Calculated properties

formula, symmetry, theory, remark, magnetic moment [μB per formula unit]
IrCo3, "P6_3/mmc, #194", DFT-r2SCAN, -, 6.5
KZr3Sb5, P6/mmm, DFT-r2SCAN, -, 0.00
NaCuFeO2, Pnma, PBE+U, another spin order may be lower, 4.0
MnZrGe, "P-62m, #189", DFT-PBE, -, 2.51
manganese diiodide, "Pnnm, #58", r2SCAN+U, -, 0.00
ScY7O12, "Pa-3, #205", DFT-r2SCAN, -, 0.00
Pt2Sr3, "R-3, #148", r2SCAN+rVV10, -, 0.00
Sr2MnZrO6, Fm-3m, r2SCAN+U, -, 0.00
PtK2C2, "P-3m1, #164", DFT-r2SCAN, -, 0.00
Zr6AlGe, P-6m2, DFT-r2SCAN, -, 0.00
RbPS3, "R3m, #160", DFT-r2SCAN, -, 0.00
Ba2LaAc2AsS4, I4/mmm, DFT-r2SCAN, -, 0.00